DFT results

GaSb$_{0.889}$P$_{0.111}$ in F$\bar{4}$3m, disordered solid solution / r2SCAN+rVV10 / mixing energy: 19.0 meV per atom / interaction parameter Ω: 0.385 eV per shared site / density ρ: 5.50 g/cm^3 / excess volume relative to Vegard's law: -0.1 %
LiCeZr$_2$N$_4$ in Cmcm / DFT-r2SCAN / maximum sphere-projected spin moment: 0.66 Bohr magnetons